DFT results

| formula | space group | theory | result |
|---|---|---|---|
| SiB10P10 | I41md, No. 109 | r²SCAN | volume per atom 12 Å³/atom |
| Cu4RhMg5 | P4/mmm, No. 123 | r²SCAN | worst-axis resistivity scaling figure of merit ρ0 × λ 14.7 ×10⁻¹⁶ Ω m² |